Computed values

- LaPd2Al4Si in P4/nmm, no. 129: r2SCAN (remark: metallic, and in good metals electrons carry most of the heat) Pugh's ductility index (B/G) 2.02, longitudinal sound velocity 5.77 km s⁻¹, shear wave velocity 3.15 km s⁻¹, Debye velocity 3.52 km s⁻¹, ΘD 396 K, minimum lattice thermal conductivity 0.96 W/(m K)
- La2Ni4GaGe3 in P-4m2: r2SCAN (remark: metallic, and in good metals electrons carry most of the heat) Pugh's ductility index (B/G) 2.76, longitudinal sound velocity 4.77 km s⁻¹, shear wave velocity 2.36 km s⁻¹, Debye velocity 2.65 km s⁻¹, ΘD 306 K, minimum lattice thermal conductivity 0.80 W/(m K)
- Mg7InSn2 in I4/mmm, no. 139: r2SCAN (remark: metallic, and in good metals electrons carry most of the heat) Pugh's ductility index (B/G) 2.05, longitudinal sound velocity 4.55 km s⁻¹, shear wave velocity 2.48 km s⁻¹, Debye velocity 2.76 km s⁻¹, ΘD 284 K, minimum lattice thermal conductivity 0.63 W/(m K)
- LaCu2Ga2 in I4/mmm, no. 139: r2SCAN (remark: metallic, and in good metals electrons carry most of the heat) Pugh's ductility index (B/G) 2.40, longitudinal sound velocity 4.38 km s⁻¹, shear wave velocity 2.27 km s⁻¹, Debye velocity 2.54 km s⁻¹, ΘD 287 K, minimum lattice thermal conductivity 0.71 W/(m K)